With r2SCAN + spin-orbit coupling, we obtain for Cu₂ZrTeS₂ in C2/m (remark: The undoped crystal's own electrons and holes change the coefficient by 10 μV/K or more up to 10¹⁹ per cm³ at 600 K and up to 10¹⁹ at 900 K, and the second set's often at heavier doping and lower temperature too. Those values hang on the gap, and on giving electrons and holes the same relaxation time. r2SCAN usually makes a gap too narrow. HSE06 gives these bands a gap of 0.65 eV) an undoped Seebeck coefficient at 300 K in the density-of-states scattering model of 344 μV/K, an undoped Seebeck coefficient at 600 K in the density-of-states scattering model of 235 μV/K and an undoped Seebeck coefficient at 900 K in the density-of-states scattering model of 191 μV/K. With r2SCAN + spin-orbit coupling, we obtain for PdSiSe3 in C2/m (remark: The undoped crystal's own electrons and holes change the coefficient by 10 μV/K or more up to 10¹⁸ per cm³ at 900 K, and the second set's often at heavier doping and lower temperature too. Those values hang on the gap, and on giving electrons and holes the same relaxation time. r2SCAN usually makes a gap too narrow) an undoped Seebeck coefficient at 600 K in the density-of-states scattering model of -906 μV/K and an undoped Seebeck coefficient at 900 K in the density-of-states scattering model of -616 μV/K. With HSE06 + spin-orbit coupling, we obtain for YWB₄ in Pbam an undoped Seebeck coefficient at 300 K in the density-of-states scattering model of 176 μV/K, an undoped Seebeck coefficient at 600 K in the density-of-states scattering model of 104 μV/K and an undoped Seebeck coefficient at 900 K in the density-of-states scattering model of 49 μV/K. Calculations on Ag3VS4 in Pmn21 with r2SCAN + spin-orbit coupling (remark: The undoped crystal's own electrons and holes change the coefficient by 10 μV/K or more up to 10¹⁸ per cm³ at 600 K and up to 10¹⁹ at 900 K, and the second set's often at heavier doping and lower temperature too. Those values hang on the gap, and on giving electrons and holes the same relaxation time. r2SCAN usually makes a gap too narrow. HSE06 gives these bands a gap of 1.38 eV) yield an undoped Seebeck coefficient at 600 K in the density-of-states scattering model of 647 μV/K and an undoped Seebeck coefficient at 900 K in the density-of-states scattering model of 428 μV/K. With HSE06 + spin-orbit coupling, we obtain for CaTiN2 in Pmmn an undoped Seebeck coefficient at 900 K in the density-of-states scattering model of -480 μV/K. Calculations on ScInSe₂ in R3̄m with r2SCAN + spin-orbit coupling (remark: The undoped crystal's own electrons and holes change the coefficient by 10 μV/K or more up to 10¹⁹ per cm³ at 600 K and up to 10¹⁹ at 900 K, and the second set's often at heavier doping and lower temperature too. Those values hang on the gap, and on giving electrons and holes the same relaxation time. r2SCAN usually makes a gap too narrow. HSE06 gives these bands a gap of 0.44 eV) yield an undoped Seebeck coefficient at 300 K in the density-of-states scattering model of 404 μV/K, an undoped Seebeck coefficient at 600 K in the density-of-states scattering model of 211 μV/K and an undoped Seebeck coefficient at 900 K in the density-of-states scattering model of 152 μV/K. Calculations on HfTiSe4 in P2/m with r2SCAN + spin-orbit coupling (remark: The undoped crystal's own electrons and holes change the coefficient by 10 μV/K or more up to 10¹⁹ per cm³ at 300 K, up to 10²⁰ at 600 K and up to 10²⁰ at 900 K, and the second set's often at heavier doping and lower temperature too. Those values hang on the overlap, and on giving electrons and holes the same relaxation time. r2SCAN can close a real gap. HSE06 gives these bands a gap of 0.27 eV) yield an undoped Seebeck coefficient at 300 K in the density-of-states scattering model of 67 μV/K, an undoped Seebeck coefficient at 600 K in the density-of-states scattering model of 61 μV/K and an undoped Seebeck coefficient at 900 K in the density-of-states scattering model of 62 μV/K. Calculations on AgIn₅Se₄S₄ in P4̄2m with r2SCAN + spin-orbit coupling (remark: The undoped crystal's own electrons and holes change the coefficient by 10 μV/K or more up to 10¹⁸ per cm³ at 600 K and up to 10¹⁹ at 900 K, and the second set's often at heavier doping and lower temperature too. Those values, of which some even have their sign reversed, hang on the gap, and on giving electrons and holes the same relaxation time. r2SCAN usually makes a gap too narrow. HSE06 gives these bands a gap of 1.21 eV) yield an undoped Seebeck coefficient at 600 K in the density-of-states scattering model of -513 μV/K and an undoped Seebeck coefficient at 900 K in the density-of-states scattering model of -333 μV/K. Calculations on BaAg₂SiSe₄ in I4̄2m with r2SCAN + spin-orbit coupling (remark: The undoped crystal's own electrons and holes change the coefficient by 10 μV/K or more up to 10¹⁸ per cm³ at 900 K, and the second set's often at heavier doping and lower temperature too. Those values hang on the gap, and on giving electrons and holes the same relaxation time. r2SCAN usually makes a gap too narrow. HSE06 gives these bands a gap of 1.21 eV) yield an undoped Seebeck coefficient at 600 K in the density-of-states scattering model of -528 μV/K and an undoped Seebeck coefficient at 900 K in the density-of-states scattering model of -375 μV/K. Calculations on Y2MgGe2 in P4/mbm with HSE06 + spin-orbit coupling yield an undoped Seebeck coefficient at 300 K in the density-of-states scattering model of 5 μV/K, an undoped Seebeck coefficient at 600 K in the density-of-states scattering model of 7 μV/K and an undoped Seebeck coefficient at 900 K in the density-of-states scattering model of 7 μV/K. Calculations on Sr₆Se₅ in C2/m with HSE06 + spin-orbit coupling yield an undoped Seebeck coefficient at 600 K in the density-of-states scattering model of -610 μV/K and an undoped Seebeck coefficient at 900 K in the density-of-states scattering model of -409 μV/K. With r2SCAN + spin-orbit coupling, we obtain for ZnP₂ in Pna2₁ an undoped Seebeck coefficient at 900 K in the density-of-states scattering model of -463 μV/K. Calculations on Ba₃ZnON₂ in P4/mmm with HSE06 + spin-orbit coupling yield an undoped Seebeck coefficient at 600 K in the density-of-states scattering model of -723 μV/K and an undoped Seebeck coefficient at 900 K in the density-of-states scattering model of -574 μV/K. With r2SCAN + spin-orbit coupling, we obtain for FeAl3 in P42/mnm (remark: The undoped crystal's own electrons and holes change the coefficient by 10 μV/K or more up to 10¹⁸ per cm³ at 300 K, up to 10¹⁹ at 600 K and up to 10²⁰ at 900 K, and the second set's often at heavier doping and lower temperature too. Those values hang on the gap, and on giving electrons and holes the same relaxation time. HSE06 gives these bands a gap of 0.65 eV) an undoped Seebeck coefficient at 300 K in the density-of-states scattering model of 348 μV/K, an undoped Seebeck coefficient at 600 K in the density-of-states scattering model of 224 μV/K and an undoped Seebeck coefficient at 900 K in the density-of-states scattering model of 166 μV/K. Calculations on ScSe₂ in C2/m with HSE06 + spin-orbit coupling yield an undoped Seebeck coefficient at 600 K in the density-of-states scattering model of 223 μV/K and an undoped Seebeck coefficient at 900 K in the density-of-states scattering model of 116 μV/K. Calculations on Ba₄Bi₃SbO₁₂ in C2/m with HSE06 + spin-orbit coupling yield an undoped Seebeck coefficient at 900 K in the density-of-states scattering model of -520 μV/K.